With r2SCAN+rVV10, we obtain for K<sub>4</sub>Ce<sub>3</sub>HfSe<sub>8</sub> in R-3m a principal EFG component V<sub>zz</sub> at the Hf site of -5.02 ×10²¹ V/m², a Hf-site field-gradient asymmetry parameter of 0.00, an absolute value of eQV_zz/h at the hafnium nucleus of 409 MHz and a highest pure quadrupole resonance frequency of hafnium of 87.6 MHz.
Calculations on BaCrF4 in I4/mcm with r2SCAN+U yield a CBM effective mass of 0.74 m0.
Calculations on W<sub>3</sub>Ga in Pm-3n with r²SCAN yield an electronic density of states at the Fermi level N(E<sub>F</sub>) of 0.36 per eV per atom.
With r²SCAN, we obtain for La3MnC3 in Cmcm an antiferromagnetic transition temperature of 103 K, a mean-field ordering temperature of 195 K, a Θ<sub>CW</sub> of 89 K, a magnon bandwidth W of 251 meV, a largest spin-wave velocity of 53 km s⁻¹ and a slowest magnon speed of 18 km s⁻¹.
Calculations on Ca<sub>3</sub>MgBr<sub>2</sub>Cl<sub>6</sub> in C2/m with r2SCAN+rVV10 yield a NN Mg–Cl separation of 2.48 Å, a NN Ca–Cl separation of 2.72 Å and a NN Ca–Br separation of 2.84 Å.
Calculations on a sheet of ScAlCl<sub>6</sub> (+1.5% biaxial strain in its plane) with SCAN (remark: doubtful) yield a direction-averaged hole mass m<sub>h</sub> (harmonic mean) of 1.600 m0.
With PBEsol+DMFT, we obtain for Ir<sub>3</sub>Fe<sub>3</sub>Cu<sub>2</sub> in Cmmm (-3.6% biaxial strain in the (001) plane) a calculated band gap E<sub>g</sub> of 0.00 eV.
With HSE, we obtain for a neutral indium vacancy (V<sub>In</sub>) (next to 3 N) in In<sub>4</sub>N<sub>2</sub>PAs in P3m1 (32-atom cell, from the pure elements) (remark: doubtful: it includes the strain energy of another functional's geometry) an E<sub>form</sub> of 4.93 eV.
Calculations on Ni<sub>5</sub>Se<sub>8</sub> in F-43m with r2SCAN+rVV10 yield an incompressibility of 75 GPa.
Calculations on the 121Sb Mössbauer spectrum of Ca<sub>2</sub>NiRhSb<sub>2</sub> in Ibam with r²SCAN yield a chemical isomer shift of antimony with respect to InSb of 1.84 mm/s, a Mössbauer quadrupole coupling of antimony of 1.93 mm/s, a principal EFG component V<sub>zz</sub> at the Sb site of -4.41 ×10²¹ V/m² and a Sb-site field-gradient asymmetry parameter of 0.38.
With r2SCAN+rVV10 with HSE06 band edges, we obtain for oxygen substituting for bromine (O<sub>Br</sub>) in Mg<sub>2</sub>BrCl<sub>3</sub> in R-3m an unpaired electron count at charge +1 of 0.00, an unpaired electron count at charge 0 of 1 and an unpaired electron count at charge -1 of 0.00.
With r²SCAN, we obtain for NbWRuC<sub>3</sub> in Amm2 a V/N of 10.5 A^3/atom.
Calculations on KNiP<sub>3</sub>O<sub>9</sub> in R3 with r2SCAN+U and HSE06 yield a highest infrared-active longitudinal optical mode frequency of 1322 cm-1.
With r2SCAN+rVV10 and r2SCAN, we obtain for LaAgSe<sub>2</sub> in P2<sub>1</sub>/c a Fröhlich polaron constant α of conduction electrons of 0.927, a binding energy of the electron polaron of 21 meV, an electron effective mass including polaronic renormalisation of 0.39 m0, a Fröhlich coupling constant α for holes of 1.10, a hole-polaron binding energy E<sub>b</sub> of 25 meV and a hole polaron effective mass of 0.49 m0.
With r²SCAN, we obtain for a dilute Cu solute in CrB-type VB in Cmcm (remark: it replaces V; with a chemical potential of -1.21 eV for the replaced atom) a solution enthalpy referenced to the pure solute element of 2.12 eV.
With HSE, we obtain for As- or P-site Sb at the In<sub>0.5</sub>Ga<sub>0.5</sub>As-on-InP(001) interface (1.43×10¹⁴ per cm²) a substitutional impurity energy on the phosphorus site in the bulk region of InP, referenced to the principal interface site of 0.06 eV, a relative energy (P site in the 2nd atomic layer of InP vs. main interface site) of 0.03 eV, an energy of the As-site substitutional defect in the first atomic layer on the In<sub>0.5</sub>Ga<sub>0.5</sub>As side, relative to the primary interface site of 0.00 eV and a substitutional impurity energy on the arsenic site in the bulk region of In<sub>0.5</sub>Ga<sub>0.5</sub>As, referenced to the principal interface site of -0.04 eV.
With r²SCAN, we obtain for Nb<sub>5</sub>Cr<sub>4</sub>Mn in P4/mmm a μ_0M_s of 0.23 T and a degree of spin polarisation at the Fermi energy of -61 %.
With r²SCAN, we obtain for cobalt diffusing interstitially in garnet Y<sub>3</sub>Al<sub>5</sub>O<sub>12</sub> (neutral, unpaired electrons: 1) (remark: this method missed its lab check) a migration energy E<sub>m</sub> for 3D transport of 0.33 eV.
With r²SCAN, we obtain for dibismuth trimolybdenum dodecaoxide in P2<sub>1</sub>/c a second-order elastic constant C<sub>11</sub> of 149 GPa, a second-order elastic constant C<sub>12</sub> of 35.3 GPa, a second-order elastic constant C<sub>13</sub> of 24.7 GPa, a second-order elastic constant C<sub>22</sub> of 99.2 GPa, a second-order elastic constant C<sub>23</sub> of 23.8 GPa and a second-order elastic constant C<sub>33</sub> of 78.5 GPa.
With r2SCAN+U, we obtain for FeH<sub>2</sub>P<sub>3</sub>O<sub>10</sub> in P2<sub>1</sub>/c a first-order pressure coefficient of the electronic gap of 15.6 meV/GPa, a calculated slope of E<sub>g</sub> versus the natural logarithm of volume of -0.49 eV, a calculated hydrostatic deformation potential of the lowest direct gap (dE/d ln V) of -0.50 eV, a volume scaling exponent of the magnetic moment of 0.00 and an inverse volume compressibility of 31.5 GPa.
Calculations on Ge3O4 in P42/mbc (at 300 K) with r²SCAN yield a median group speed of heat-carrying modes in the direction of poorest heat conduction of 2.4 km s⁻¹ and a median lifetime of heat-carrying phonons along the direction of lowest thermal conductivity of 25 ps.
With r2SCAN+rVV10 shifted to the HSE06 gap, we obtain for TlPSe2S in No. 71 a refractive index for 589 nm light polarised parallel to the a-axis of 3.16, a RI at 589 nm (along b) of 2.70 and a refractive index at 589 nm for light polarized along c of 2.99.
Calculations on Ba<sub>5</sub>Si<sub>3</sub>F in I4/mcm with r²SCAN yield a second-order elastic constant C<sub>11</sub> of 55.9 GPa, a second-order elastic constant C<sub>12</sub> of 18.8 GPa, a second-order elastic constant C<sub>13</sub> of 19.9 GPa, a second-order elastic constant C<sub>33</sub> of 46.5 GPa, a second-order elastic constant C<sub>44</sub> of 21.6 GPa and a second-order elastic constant C<sub>66</sub> of 13.4 GPa.
With r²SCAN, we obtain for MgCd<sub>2</sub>Ir<sub>2</sub>Ag in I4mm an electronic density of states near the Fermi level (within about 0.4 eV) of 0.424 states/eV per atom, an ω<sub>max</sub>(Γ) of the simulation cell of 292.6 cm-1 and a mixing energy relative to Mg<sub>3</sub>Ir<sub>2</sub>Ag and Cd<sub>3</sub>Ir<sub>2</sub>Ag in the P4/mmm structure of -2.315 meV/atom.
Calculations on the Bi0.5La0.5ScO3/PbSnO3 heterojunction, pseudomorphic on Bi0.5La0.5ScO3(001) with a dielectric-dependent hybrid + SOC (remark: this method failed a lab check: barrier for electrons) yield a CBO (second layer relative to the first layer) of -0.936 eV.
Calculations on ZnTi<sub>2</sub>Te<sub>4</sub> in C2/m with PET-OMat-S (machine-learned potential) yield an E<sub>form</sub> of -0.56 eV/atom.
Calculations on CaVSbO<sub>6</sub> in P-31c with r²SCAN yield a first-order pressure coefficient of the electronic gap of 2.9 meV/GPa, a calculated slope of E<sub>g</sub> versus the natural logarithm of volume of -0.29 eV, a calculated hydrostatic deformation potential of the lowest direct gap (dE/d ln V) of -0.65 eV and an inverse volume compressibility of 99.7 GPa.
With r2SCAN + SOC, we obtain for electrons in CuGeON in Pmc2<sub>1</sub> a (S²σ/τ)_max at room temperature of 3.0 ×10¹⁰ W/(m K² s), a (S²σ/τ)_max at T = 600 K of 12 ×10¹⁰ W/(m K² s) and a (S²σ/τ)_max at T = 900 K of 26 ×10¹⁰ W/(m K² s).
With r²SCAN, we obtain for VRh<sub>4</sub>Ir in Cmmm a second-order elastic constant C<sub>44</sub> of 198 GPa, a second-order elastic constant C<sub>55</sub> of 224 GPa and a second-order elastic constant C<sub>66</sub> of 201 GPa.
Calculations on KEuMnH<sub>6</sub> in F-43m with r²SCAN yield an occupation n_3p per K atom of 6.0, an occupied K 3p band center relative to the valence band maximum of -14.18 eV, an occupation n_5d per Eu atom of 1.3, an occupied Eu 5d band center relative to the valence band maximum of -4.08 eV, an occupation n_4f per Eu atom of 6.9 and an occupied Eu 4f band center relative to the valence band maximum of -0.11 eV.
Calculations on Ba<sub>3</sub>MgPt<sub>2</sub>O<sub>9</sub> in P-3m1 with r²SCAN yield a V/N of 13.3 A^3/atom.
With DD-RSH-CAM, we obtain for Ca3Se2Te in P-3m1 a calculated band gap E<sub>g</sub> of 2.78 eV.